* Mg$_{4}$Pt$_{15}$Sb [P4/mmm, tetragonal]: r2SCAN meta-GGA Fermi-level density of states g(E$_{F}$) in the presence of SOC 0.81 per eV per atom
* CsNa$_{2}$Y$_{2}$(BO$_{3}$)(PO$_{4}$)$_{2}$ [Cmcm, orthorhombic]: r2SCAN meta-GGA electron DOS effective mass 0.50 m_e, 300 K effective density of conduction-band states N$_{C}$ 8.8e+18 cm^-3, gap to the next-higher conduction band 0.99 eV, effective hole mass 2.8 m_e, valence band DOS mass 7.0 m_e, effective density of states in the valence band at 300 K 4.7e+20 cm^-3
* Ti8CoAl2 [Immm]: r2SCAN meta-GGA Ti 3d partial density of states at the Fermi level per eV per Ti atom 0.80, Co 3d partial density of states at the Fermi level per eV per Co atom 0.45, Al 3p partial density of states at the Fermi level per eV per Al atom 0.19
* Sr$_{2}$AuGa$_{7}$(001) surface [P4mm, tetragonal], terminated by Ga over 2 Ga and Au: r2SCAN meta-GGA work function φ 4.14 eV
* Pb$_{3}$ZrTi$_{2}$O$_{9}$ [Pmm2, orthorhombic], Pb-on-Zr antisite defect, optimal growth conditions for forming the defect: r²SCAN with HSE06 band edges E$_{form}$ at the VBM (q = +2) 1.77 eV, E$_{form}$ at the VBM (q = -1) 3.23 eV, E$_{form}$ at the VBM (q = -2) 4.71 eV
* B2 HfCo [Pm-3m, cubic], neutral missing Hf atom, at the Hf-rich extreme: r2SCAN meta-GGA (remark: ends as Co on Hf's site beside a vacancy of Co) defect formation energy 3.38 eV
* amorphous Si$_{16.9}$Al$_{12.1}$Mg$_{6}$Y$_{5.2}$O$_{47.1}$N$_{12.5}$: a learned potential density (d) 3.138 g/cc, number density of atoms 80.595 atoms/nm³, average cation coordination number 4.523
* MgZn$_{3}$STe$_{3}$ [Amm2, orthorhombic]: PET-OMat-S (machine-learned potential) softest optical mode frequency at q = 0 (negative if unstable) 31.52 cm⁻¹
* Na$_{2}$CdGe$_{2}$Se$_{6}$ [Cc, monoclinic]: r²SCAN-L ΔE$_{f}$ -0.69 eV atom⁻¹
* GdScH$_{2}$Br$_{4}$ [P-6m2, hexagonal]: HSE06 hybrid DFT calculated E$_{gap}$ 3.72 eV
* SrCrO$_{4}$ [P2$_{1}$/c, monoclinic], neutral missing O atom, Wyckoff 4e, x = 0.33, y = 0.6, z = 0.02, oxygen-rich growth conditions: r2SCAN meta-GGA defect formation energy 3.15 eV
* Cs3Be2Br8 [R-3m]: r²SCAN+rVV10 atomic volume 33.8 Å³/atom
* Sr2PN3 [Cmcm]: r2SCAN meta-GGA K$_{0}$ 110 GPa
* CaLaNi [Cmcm, orthorhombic]: r²SCAN+DMFT at 600 K with a fixed double counting, paramagnetic DMFT-calculated electronic gap of the paramagnet 0.0 eV, effective mass enhancement from dynamical mean-field theory 1.04, max. local √⟨m_z²⟩ (DMFT) 0.97 μ_B, largest screened local moment along one axis from paramagnetic DMFT 0.04 μ_B
* Mg$_{4}$Pt$_{2}$InAl [P-6m2, hexagonal]: r2SCAN meta-GGA d$_{NN}$(Pt–Al) 2.60 Å, d$_{NN}$(Pt–In) 2.60 Å, d$_{NN}$(Mg–Pt) 2.77 Å
* ScGaO$_{3}$ [P6$_{3}$cm, hexagonal], temperature: 300: Boltzmann equation in r²SCAN r2SCAN BTE lattice thermal conductivity at 300 K, averaged over x, y and z 12.95 W/mK, lowest directional κ$_{L}$ at 300 K (r2SCAN) 12.8 W/mK, ratio of κ$_{L}$ in the most conductive direction to that in the least conductive at 300 K (Boltzmann transport, r²SCAN) 1.04, average phonon linewidth-to-frequency ratio at 300 K from the Boltzmann transport equation with r2SCAN 1.74 %, Wigner coherence term as a fraction of the total lattice thermal conductivity at 300 K (r2SCAN, Boltzmann transport) 6.27 %
* Pd$_{2}$Pt$_{8}$Al [Immm, orthorhombic]: r2SCAN meta-GGA electronic DOS at the Fermi energy 0.84 per eV per atom
* BaSr$_{2}$As$_{2}$S$_{6}$ [Cc, monoclinic], against: CdTe: G₀W₀@r²SCAN calculated G0W0 band gap 3.42 eV
* BaPt$_{3}$Al$_{5}$ [Cmcm, orthorhombic]: r2SCAN meta-GGA maximum ρλ over the transport axes 51.0 ×10⁻¹⁶ Ω m²
* Dy2O2Te [I4/mmm]: r2SCAN meta-GGA shear modulus G 44.4 GPa, modulus of elasticity 114 GPa, Poisson's coefficient ν 0.29, crystal density 8.46 g/cc, bulk modulus 87.2 GPa, elastic anisotropy index Aᵁ 1.6
* C$_{12}$H$_{12}$CoS [C2, monoclinic]: r²SCAN+rVV10 energy spacing of the two uppermost valence bands 0.34 eV
* CdAlAsSe [R3m, rhombohedral], missing Al atom: r²SCAN+rVV10 with HSE06 band edges (remark: further charges may be stable) zero-phonon line (ZPL) for hole capture at q = -1 1.01 eV, relaxation energy for hole capture in charge state -1 0.46 eV, emission peak energy for radiative hole capture in charge state -1 0.55 eV, photoluminescence linewidth at 300 K for recombination of a valence-band hole with the defect in charge state -1 0.37 eV
* SiSeS [Ima2, orthorhombic], conduction electrons: r²SCAN + spin-orbit coupling maximum PF/τ at 300 K 5.3 ×10¹⁰ W/(m K² s), maximum PF/τ at 600 K 14 ×10¹⁰ W/(m K² s), maximum PF/τ at 900 K 25 ×10¹⁰ W/(m K² s)
* SnNb(PO$_{4}$)$_{3}$ [R3c, rhombohedral]: r2SCAN meta-GGA Bader volume averaged over Sn sites 9.1 Å3, Bader volume averaged over Nb sites 8.9 Å3, Bader volume averaged over P sites 2.8 Å3, Bader volume averaged over O sites 16.5 Å3
* Mg2Hg3S4Te [R3m]: MACE-MPA-0 (machine-learned potential) softest optical mode frequency at q = 0 (negative if unstable) 20.72 cm⁻¹
* BiCuS [Pnma]: HSE06 hybrid DFT calculated E$_{gap}$ 0.36 eV
* γ-Co$_{2}$SiO$_{4}$, absolute temperature 600 K: r²SCAN+U phonon frequency at which cumulative κ$_{lat}$ reaches 50% of the total 95 cm⁻¹, phonon frequency at which cumulative κ$_{lat}$ reaches 90% of the total 230 cm⁻¹
* Sc$_{4}$Hf$_{2}$Al$_{3}$N$_{3}$ [C2/c, monoclinic]: r2SCAN meta-GGA maximum ρλ over the transport axes 60.9 ×10⁻¹⁶ Ω m²
* BaPd$_{2}$InSn [P4/nmm, tetragonal]: r2SCAN meta-GGA mean net atomic charge of Ba from Bader analysis 1.29 e, mean net atomic charge of Pd from Bader analysis -0.85 e, mean net atomic charge of In from Bader analysis 0.22 e, mean net atomic charge of Sn from Bader analysis 0.18 e
* Sr3Si2P4 [C2/c]: r²SCAN+rVV10 and r²SCAN wavenumber of the most intense infrared band 438 cm⁻¹, intensity of the strongest IR band 859 km/mol, ΣI_IR 4551 km/mol, frequency of the highest polar LO mode 507 cm⁻¹
* Nb$_{2}$RuSi$_{2}$ [C2/m, monoclinic]: r2SCAN meta-GGA ⟨ε$_{2}$^inter⟩ (800–2500 nm) 40
* RbTlAu$_{2}$I$_{4}$ [I222, orthorhombic]: r²SCAN+rVV10 convex hull distance ΔE$_{hull}$ 44 meV atom⁻¹, atomization energy per atom 2.69 eV atom⁻¹, crystal density 6.50 g/cc, formation energy per atom including spin-orbit coupling -0.564 eV atom⁻¹